Calculated properties

compound	space group	system	method	result
Cu₄MnSe₄	I4̄2m	-	PBEsol	density of states N(E) averaged over approximately EF ± 0.2 eV 0.349 states/eV per atom; spin polarization near the Fermi level 92.04 %; arithmetic mean of the Voigt and Reuss shear moduli 27.18 GPa; Hill Young's modulus EH 72.77 GPa; c11 100.8 GPa; c12 58.55 GPa
Ga2AlBAs4	I-42m	on the lattice of Ga2AlBP4	DD-r²SCANH	computed direct gap Eg,dir 1.556 eV
diamond-cubic germanium	-	Bi substitutional, in the growth regime where the defect forms most readily	r²SCAN with HSE06 band edges	defect formation energy E^f for a mid-gap Fermi level 1.35 eV
NaCoO2	Pna21	(100) surface	r²SCAN	VBM depth below vacuum 4.17 eV